DFT results

tetragonal TiFe₂Pd₉ (P4/mmm) | r²SCAN | mean Bader charge (Ti): 1.60 e | mean Bader charge (Fe): 0.84 e | mean Bader charge (Pd): -0.36 e
monoclinic HfTeS (C2/m) | r2SCAN+rVV10 | mean Bader charge (Hf): 2.02 e | mean Bader charge (Te): -0.84 e | mean Bader charge (S): -1.18 e
orthorhombic Na₂LiGaAs₂ (Cmce) | r²SCAN | mean Bader charge (Na): 0.83 e | mean Bader charge (Li): 0.86 e | mean Bader charge (Ga): 0.53 e | mean Bader charge (As): -1.53 e
orthorhombic Pd₂VTe₆ (Pnnm) | r2SCAN+rVV10 | mean Bader charge (Pd): -0.15 e | mean Bader charge (V): 1.10 e | mean Bader charge (Te): -0.13 e
cubic Mn₃Sn (Fm-3m) | r²SCAN | mean Bader charge (Mn): 0.24 e | mean Bader charge (Sn): -0.71 e
orthorhombic Zr₈Co₃Au (C222) | r²SCAN | mean Bader charge (Zr): 0.86 e | mean Bader charge (Co): -1.62 e | mean Bader charge (Au): -2.05 e
tetragonal Er₅Au₂Sb (I4/mcm) | r²SCAN | mean Bader charge (Er): 1.36 e | mean Bader charge (Au): -2.31 e | mean Bader charge (Sb): -2.08 e
monoclinic Ca₂N₂Br (C2/c) | r²SCAN | mean Bader charge (Ca): 1.45 e | mean Bader charge (N): -1.02 e | mean Bader charge (Br): -0.85 e
triclinic C₂H₁₄Mn₂N₂O₁₀P₂ (P1) | r2SCAN+U+rVV10 | mean Bader charge (N): -1.20 e | mean Bader charge (H): 0.42 e | mean Bader charge (Mn): 1.59 e | mean Bader charge (C): 0.31 e | mean Bader charge (P): 3.86 e | mean Bader charge (O): -1.50 e
orthorhombic MgIr₂Si (Cmcm) | r²SCAN | mean Bader charge (Mg): 1.63 e | mean Bader charge (Ir): -1.44 e | mean Bader charge (Si): 1.25 e
LaCe2Pd4Si4 (Immm) | r²SCAN | mean Bader charge (La): 1.57 e | mean Bader charge (Ce): 1.60 e | mean Bader charge (Pd): -0.98 e | mean Bader charge (Si): -0.21 e
InGaHfF6 (C2) | r²SCAN | mean Bader charge (In): 0.97 e | mean Bader charge (Ga): 0.90 e | mean Bader charge (Hf): 2.89 e | mean Bader charge (F): -0.79 e
tetragonal Zr₃Al₂ (P4₂/mnm) | r²SCAN | mean Bader charge (Zr): 0.83 e | mean Bader charge (Al): -1.25 e
triclinic Ba₃Mn₃N₅ (P-1) | r²SCAN | mean Bader charge (Ba): 1.34 e | mean Bader charge (Mn): 1.17 e | mean Bader charge (N): -1.51 e
monoclinic Sr₃Pd₄In₂ (C2/m) | r²SCAN | mean Bader charge (Sr): 1.35 e | mean Bader charge (Pd): -1.01 e | mean Bader charge (In): -0.02 e
orthorhombic Cs₇TaAs₄ (Pmn2₁) | r2SCAN+rVV10 | mean Bader charge (Cs): 0.68 e | mean Bader charge (Ta): 1.41 e | mean Bader charge (As): -1.54 e
RbRh(SO4)2 (C2/m) | r²SCAN | mean Bader charge (Rb): 0.92 e | mean Bader charge (Rh): 1.58 e | mean Bader charge (S): 4.06 e | mean Bader charge (O): -1.33 e
tetragonal Sr₂InGe₂ (P4/mbm) | r²SCAN | mean Bader charge (Sr): 1.32 e | mean Bader charge (In): -0.38 e | mean Bader charge (Ge): -1.13 e
Li5ScCl8 (Cmmm) | r²SCAN | mean Bader charge (Li): 0.92 e | mean Bader charge (Sc): 2.02 e | mean Bader charge (Cl): -0.82 e
trigonal SrCaVF₆ (P-31c) | r2SCAN+U | mean Bader charge (Sr): 1.75 e | mean Bader charge (Ca): 1.67 e | mean Bader charge (V): 1.61 e | mean Bader charge (F): -0.84 e
IrTe6I3 (R-3c) | r2SCAN+rVV10 | mean Bader charge (Ir): -0.32 e | mean Bader charge (Te): 0.22 e | mean Bader charge (I): -0.34 e
monoclinic KSrMnBr₅ (C2/c) | r2SCAN+U+rVV10 | mean Bader charge (K): 0.87 e | mean Bader charge (Sr): 1.59 e | mean Bader charge (Mn): 1.32 e | mean Bader charge (Br): -0.76 e
hexagonal Ba₃Cu₂Zn₄ (P-6m2) | r²SCAN | mean Bader charge (Ba): 1.16 e | mean Bader charge (Cu): -0.66 e | mean Bader charge (Zn): -0.54 e
cubic CaYMg₂ (Fm-3m) | r²SCAN | mean Bader charge (Ca): 1.24 e | mean Bader charge (Y): 0.81 e | mean Bader charge (Mg): -1.02 e